DFT results

TaVCo2 in P21/m, No. 11, pressure: 8 GPa / r²SCAN / largest Ta–ligand distance in the first coordination shell 3.222 Å / volume change -3.074 %